{"compound": "Na2LiCa6N3Se3", "space_group": "C2/m", "system": "-1.5% biaxial strain in the (100) plane", "method": "DFT (r2SCAN)", "longest Na–neighbour distance in the first coordination sphere [Å]": 2.319, "out-of-plane strain ε⊥ for the (100) orientation [%]": 0.823}